| Crystal | Symmetry | Theory | Bulk modulus [GPa] |
|---|---|---|---|
| CrFeV2 | P4/mmm | r²SCAN | 122 |
| CuSb2Ti5 | I4/mcm | r²SCAN | 122 |
| AsBiLa3O | P2_1/m | r2SCAN+rVV10 | 54 |
| F6InTl | Pmn2_1 | r²SCAN | 80 |
| In3Zr5 | P6_3/mcm | r²SCAN | 99 |
| GaSiTa4 | I422 | r²SCAN | 217 |
| S3SiY4 | I4/mmm | r²SCAN | 89 |
| C4H14F6N2O6P2U2 | P21/c | r2SCAN+rVV10 | 45 |
| Sr2Pd3PtGa4 | P-4m2 | r²SCAN | 90 |
| Ge3MgPd4Sr2 | P-4m2 | r²SCAN | 87 |
| Sr2MgSb2 | Cmc21 | PET-OMat-S (machine-learned potential) | 31 |
| Ge2Rh3Sc | P6_3/mmc | r²SCAN | 178 |
| Y2AlSn2 | Immm | r²SCAN | 70 |
| C5H9NO2PbS | P21 | r2SCAN+rVV10 | 21 |
| CdI2-type Cl2Ti | - | r2SCAN+U+rVV10 | 22 |
| MoCrIr6 | P-6m2 | r²SCAN | 336 |
| M'-type GdO4Ta | - | r²SCAN | 159 |
| Bi6FeNb3O18 | P1 | r2SCAN+U | 72 |
| CaS2Sr | R-3m | r²SCAN | 57 |
| Ba4KOSb3 | I4/mcm | r2SCAN+rVV10 | 29 |
| CuIr7 | Fm-3m | GGA-PBEsol | 355 |
| Be2Mg3N4OSi | P3m1 | r²SCAN | 209 |
| trippkeite (As2CuO4) | - | AM05, Reuss's bound, as under hydrostatic pressure | 7 |
| Li3O4Ta | I4/mmm | r²SCAN | 120 |
| MgZr3N | Pm-3m | GGA-PBEsol | 136 |
| As3Ga4P | P-43m | r²SCAN | 76 |
| In3Li8 | R-3m | r2SCAN+rVV10 | 27 |
| Ga2La2NiPd3 | P3m1 | r²SCAN | 90 |
| Bi2Cs2MoO12V2 | Cc | r²SCAN | 33 |
| MgMnZr2 | P4/mmm | r²SCAN | 70 |
| TeY2Zn | Cmcm | r2SCAN+rVV10 | 65 |
| Pt5Al | C2/m | EAM (force field) | 251 |